{"formula": "trigonal MoRuNb", "sg": "P3m1", "xc": "r2SCAN+SOC", "volume [Å³/atom]": 16}
{"formula": "amorphous silicon lanthanum magnesium oxynitride (Si₀.₅₆La₀.₂₉Mg₀.₁₅O₀.₉₆₂N₀.₄₉₅)", "xc": "r2SCAN", "remark": "a learned potential made the glass", "formation energy [eV/atom]": -2.503}